When the Mg-Hf-Ir compound Mg3HfIr4 (P4/mmm) is calculated with r2SCAN meta-GGA, the volume of the unit cell is 122.7 Å³ and the number of atoms in the cell is 8.

We ran r2SCAN meta-GGA on the V-Pd-Zn compound VPd2Zn (Cmmm) and found that its unit-cell volume (Z = 2) is 111.2 Å³.

We ran r2SCAN+rVV10 on the titanium niobium selenide Ti3NbSe8 (R-3m) and found that its volume of the unit cell (hexagonal axes, 36 atoms) is 815.0 Å³.

We ran DFT (PBEsol) on the Sr-Cd-Ga compound SrCd2Ga2 (I4/mmm) and found that its conventional cell volume is 227.6 Å³, its number of formula units Z is 2 and its volume per atom is 22.76 Å³.

When the Pd-Pt-Cu compound PdPtCu2 (P4/mmm) is calculated with r2SCAN meta-GGA, the conventional cell volume is 53.20 Å³ and the number of atoms in the cell is 4.

We ran vdW-DF3-opt2 on the ruthenium tantalum selenide RuTa3Se8 (Imm2) and found that its conventional cell volume (24 atoms) is 505.7 Å³.

We ran HSE06 hybrid DFT on MgSnPAs (I2_12_12_1) and found that its conventional cell volume is 418.6 Å³ and its number of formula units Z is 4.

We ran r2SCAN meta-GGA on the barium titanium niobium oxide BaTi2Nb2O6 (P4/mmm) and found that its cell volume is 138.2 Å³ and its number of atoms in the cell is 11.

When L10 FeNi (P4/mmm) is calculated with vdW-DF-cx, the volume of the conventional unit cell is 21.64 Å³, the number of atoms in the cell is 2 and the volume per atom is 10.82 Å³.

We ran r2SCAN+rVV10 on AgGe2SbTe4 (Fmm2) and found that its cell volume (Z = 4) is 887.0 Å³ and its volume per atom is 27.72 Å³.

We ran SevenNet-l3i5 (machine-learned potential) on SrCaNbTiO6 (Pmmm) and found that its unit cell volume is 127.7 Å³ and its number of atoms in the cell is 10.

We ran DFT-LDA on cubic K2PtBr6 (Fm-3m) and found that its unit-cell volume is 988.1 Å³ and its number of atoms in the cell is 36.

We ran DFT-LDA on Ga2Al3As2Sb3 (Cm) and found that its volume of the unit cell is 513.7 Å³ and its number of formula units Z is 2.

We ran r2SCAN meta-GGA on GeBi2S4 (I-4m2) and found that its cell volume is 344.3 Å³ and its number of atoms in the cell is 14.

We ran DFT (PBEsol) on the cesium sulfide CsS (P-6m2) and found that its unit-cell volume is 148.8 Å³ and its number of atoms in the cell is 4.

We ran HSEsol on CsAlPoTe (I212121) and found that its unit cell volume (16 atoms) is 638.2 Å³.

When the calcium nickel antimonide CaNi4Sb2 (I4/mcm) is calculated with SevenNet-l3i5 (machine-learned potential), the unit cell volume (28 atoms) is 462.8 Å³.

When NaMnHfF7 (Cmcm) is calculated with PBE+U, the conventional cell volume (40 atoms) is 592.0 Å³ and the volume per atom is 14.80 Å³.

We ran rev-vdW-DF2 on InB2N3 (P63/mcm) and found that its unit cell volume (12 atoms) is 146.2 Å³.

We ran r2SCAN meta-GGA on the zinc niobium fluoride ZnNbF6 (P-1) and found that its conventional cell volume (16 atoms) is 200.5 Å³.

When Mo3Fe2N (P4132) is calculated with r2SCAN meta-GGA, the cell volume (Z = 4) is 300.7 Å³.

When AlPSe4 (I222) is calculated with HSE06 hybrid DFT, the unit-cell volume is 414.4 Å³, the number of atoms in the cell is 12 and the volume per atom is 34.53 Å³.

When monoclinic AlNbO4 is calculated with r2SCAN meta-GGA, the volume of the conventional unit cell is 282.0 Å³, the number of formula units Z is 4 and the volume per atom is 11.75 Å³.

We ran N12 on InAl3P3Bi (P3m1) and found that its cell volume V (8 atoms) is 188.3 Å³.

When Pt3SSe3Te2 (Cm) is calculated with DFT (PBEsol), the cell volume V (Z = 2) is 377.8 Å³.

When the vanadium chromium cobalt arsenide VCr2CoAs3 (C2/m) is calculated with r2SCAN+rVV10, the unit cell volume (28 atoms) is 425.6 Å³.

We ran GFN1-xTB (tight binding) on Ga2Al2SbPAs2 (Aem2) and found that its unit-cell volume is 751.7 Å³ and its number of atoms in the cell is 32.

When Ti2TaPd3Ge3 (Amm2) is calculated with DFT (PBEsol), the unit-cell volume is 276.0 Å³ and the number of atoms in the cell is 18.

When the Y-Sc-Mg compound YSc2Mg2 (I4/mmm) is calculated with DFT (PBEsol), the unit cell volume is 245.1 Å³, the number of formula units Z is 2 and the volume per atom is 24.51 Å³.

When PtGe15O32 (C2) is calculated with r2SCANh, the unit-cell volume is 876.5 Å³ and the number of formula units Z is 2.

We ran SevenNet-l3i5 (machine-learned potential) on SnGe3 (R-3m) and found that its volume of the conventional unit cell (hexagonal axes) is 636.2 Å³, its number of formula units Z is 6 and its volume per atom is 26.51 Å³.

When ScSb3S6 (R-3) is calculated with SOGGA, the unit cell volume (hexagonal axes, Z = 6) is 1468 Å³.